WTiCSi (Pmm2, No. 25) | GGA-PBEsol | unit cell volume (4 atoms): 52.00 Å³ | volume per atom: 13.00 Å³
SrO (P3m1) | r²SCAN | unit cell volume (20 atoms): 382.6 Å³
AlHf$_2$NbO$_8$ (I$\bar{4}$m2, No. 119) | GGA-PBEsol | unit-cell volume: 288.8 Å³ | number of atoms in the cell: 24
GaAl$_3$P$_3$As (R3m, No. 160) | GFN1-xTB (tight binding) | volume of the conventional unit cell (hexagonal axes): 520.3 Å³ | number of formula units Z: 3
NiAu$_4$Cu (P4/mmm, No. 123) | GGA-PBEsol | volume of the conventional unit cell (6 atoms): 89.73 Å³ | volume per atom: 14.95 Å³
mercury telluride (F$\bar{4}$3m, No. 216) | B3LYP | unit cell volume (Z = 4): 301.9 Å³ | volume per atom: 37.74 Å³
SnSi7Ge8 (F-43m) | GFN1-xTB (tight binding) | conventional cell volume: 1511 Å³ | number of formula units Z: 4
WC-type niobium nitride | LDA | unit cell volume (2 atoms): 21.39 Å³ | volume per atom: 10.69 Å³
CdPb$_3$Zn$_4$Se$_8$ (P3m1, No. 156) | r²SCAN+rVV10 | volume of the conventional unit cell: 448.4 Å³ | number of formula units Z: 1 | volume per atom: 28.02 Å³
Zr$_2$GeSiO$_8$ (Cmmm, No. 65) | SevenNet-l3i5 (machine-learned potential) | conventional cell volume (24 atoms): 265.6 Å³
PdNO$_2$F$_6$ (Cmmm, No. 65) | rev-vdW-DF2 | volume of the conventional unit cell: 252.2 Å³ | number of atoms in the cell: 20 | volume per atom: 12.61 Å³
LiNiCuZnSb$_2$ (P4/nmm, No. 129) | r²SCAN+rVV10 | volume of the unit cell: 201.4 Å³ | number of atoms in the cell: 12 | volume per atom: 16.78 Å³